Hg$_3$Tl$_2$Se$_4$ [C2/c, monoclinic]
functional: rev-vdW-DF2
volume of the unit cell: 1023 Å³
number of atoms in the cell: 36

Hf3NiIr2ZnAl2 [Amm2]
functional: r2SCAN meta-GGA
unit cell volume: 294.1 Å³
number of formula units Z: 2

ordered TiPdAuIn$_{0.5}$Al$_{0.5}$ [P-4m2, tetragonal]
functional: PET-OMat-S (machine-learned potential)
volume of the unit cell (8 atoms): 134.6 Å³

B2 CoTi
functional: r2SCAN meta-GGA
volume of the unit cell (Z = 1): 26.65 Å³

NiCoHfSi$_2$ [I-4m2, tetragonal]
functional: r2SCAN meta-GGA
cell volume V: 131.6 Å³
number of atoms in the cell: 10

FeMnCr$_2$ [Pmmm, orthorhombic]
functional: r2SCAN meta-GGA
unit cell volume (4 atoms): 49.44 Å³

Ga7N5P2 [I-4m2]
functional: PET-OMAD-S (machine-learned potential)
unit cell volume (Z = 2): 378.1 Å³

cubic perovskite barium ruthenate [Pm-3m, cubic]
functional: r2SCAN meta-GGA
remark: doubtful
conventional cell volume: 65.03 Å³
number of formula units Z: 1

MnP-type iron arsenide [Pnma, orthorhombic]
functional: r2SCAN meta-GGA
unit cell volume (8 atoms): 112.1 Å³

Pt6NiBi [P4/mmm]
functional: r2SCAN meta-GGA
remark: doubtful
unit cell volume: 128.0 Å³
number of atoms in the cell: 8

Ag$_4$Ca$_3$Si$_3$ [Cmcm, orthorhombic]
functional: r2SCAN meta-GGA
volume of the unit cell (Z = 16): 3240 Å³

GeAs$_2$O$_7$ [P-1, triclinic]
functional: r2SCAN meta-GGA
cell volume V (Z = 2): 259.8 Å³

BaB$_2$GeO$_6$ [R-3, rhombohedral]
functional: r²SCAN+D3(BJ)
unit cell volume (hexagonal axes, 30 atoms): 348.9 Å³

WSSe [P-6m2, hexagonal]
functional: PET-OMAD-S+D3(BJ) (machine-learned potential)
conventional cell volume: 105.8 Å³
number of atoms in the cell: 6

Ag3VS3Se [R3m]
functional: rMS-RPBEl
unit cell volume (hexagonal axes): 665.1 Å³
number of atoms in the cell: 24

Y2O3 [R-3c]
functional: DFT (PBEsol)
volume of the conventional unit cell (hexagonal axes): 428.4 Å³
number of atoms in the cell: 30

CrFeLi$_2$O$_4$ [P2/c, monoclinic]
functional: r²SCAN+U
cell volume V: 139.2 Å³
number of atoms in the cell: 16
volume per atom: 8.700 Å³

WMoN2 [P-6m2]
functional: DFT (PBEsol)
conventional cell volume (16 atoms): 158.4 Å³

Cs6AgAuO2 [P-6m2]
functional: vdW-DF-cx
cell volume V (Z = 1): 357.3 Å³
volume per atom: 35.73 Å³

Zn$_3$Mg$_5$ [I4/mmm, tetragonal]
functional: r2SCAN meta-GGA
unit-cell volume: 297.8 Å³
number of formula units Z: 2
volume per atom: 18.61 Å³

AlBNSb [P-6m2, hexagonal]
functional: PBE+D3
volume of the unit cell (Z = 1): 68.61 Å³

CuNiMg$_2$ [Fm-3m, cubic]
functional: EAM (force field)
conventional cell volume: 271.0 Å³
number of formula units Z: 4

monoclinic wolframite-type CuWO4 [P2/c]
functional: r²SCAN+U
cell volume: 130.9 Å³
number of atoms in the cell: 12

Ge$_3$SbSe$_6$ [P2$_1$/m, monoclinic]
functional: r²SCAN+rVV10
unit cell volume: 504.8 Å³
number of formula units Z: 2

Rh$_9$Lu$_2$B$_6$ [P6/mmm, hexagonal]
functional: r2SCAN meta-GGA
unit-cell volume (17 atoms): 226.3 Å³

InMo$_3$Se$_3$ [P6$_3$/m, hexagonal]
functional: DFT (PBEsol)
cell volume V (Z = 2): 296.5 Å³

Mg2Si [Fm-3m]
functional: r²SCAN+rVV10
unit cell volume: 252.3 Å³
number of atoms in the cell: 12

Fe$_2$CaSi$_4$O$_{12}$ [C2, monoclinic]
functional: DFT (PBEsol)
remark: not the ground state
unit cell volume: 432.0 Å³
number of atoms in the cell: 38
volume per atom: 11.37 Å³

Hg$_2$Cd$_2$Se$_3$Te [Pm, monoclinic]
functional: vdW-DF2
conventional cell volume: 279.4 Å³
number of formula units Z: 1
volume per atom: 34.93 Å³

LaSeCl [Pmmn, orthorhombic]
functional: SevenNet-0+D3(BJ) (machine-learned potential)
remark: doubtful: it relaxed to a cell whose proportions differ from the given one's by over 8%
volume of the conventional unit cell: 176.0 Å³
number of atoms in the cell: 6

MnCo [R-3m, rhombohedral]
functional: DFT (PBEsol)
volume of the conventional unit cell (hexagonal axes): 60.39 Å³
number of formula units Z: 3
volume per atom: 10.06 Å³

Ti2Pb [Cmcm]
functional: MS-PBEl
cell volume V (Z = 4): 229.5 Å³
volume per atom: 19.12 Å³